SrCuTeO₆ [P-31c] was studied in PBEsol+SOC (remark: doubtful: it includes the strain energy of another functional's geometry), where its energy relative to the ordered P312 structure equals 2.413 meV per atom.